With PBEsol, we obtain for La2Ni3Ga (#194) a net moment of 0.00 μB per formula unit.
With LDA+U, we obtain for La2TiNiO6 (#123) (remark: doubtful; another spin order may be lower) a total magnetic moment of 1.93 μB/formula unit.
Calculations on Fe13InGa2 (Amm2) with r²SCAN (remark: another spin order may be lower) yield a total spin moment of 34.20 μB/formula unit.
With r2SCAN+rVV10, we obtain for AgIn5S8 (#216) a net magnetic moment of 0.00 μB per formula unit.
With PBEsol, we obtain for MnAlSi (#129) a magnetic moment of 1.57 μB/formula unit.
With r²SCAN, we obtain for ZnAs2 (P21/c) a magnetic moment of 0.00 μB per formula unit.
With r²SCAN, we obtain for Ni6InBi (#123) a total magnetic moment per formula unit of 0.30 μB.
With r2SCAN+rVV10, we obtain for ZrTaV2Se6 (#26) a net magnetic moment of 0.00 μB per formula unit.
Calculations on Tl2BaIrO6 (#31) with r²SCAN yield a total magnetic moment of 1.15 μB/formula unit.
With r²SCAN, we obtain for VMnP2 (#164) a total magnetic moment per formula unit of 0.00 μB.
Calculations on K2AgCl3 (#194) with r2SCAN+rVV10 yield a magnetic moment of 0.00 μB per formula unit.
Calculations on Sc5Tc (C2/m) with r²SCAN yield a total magnetic moment of 0.00 μB/formula unit.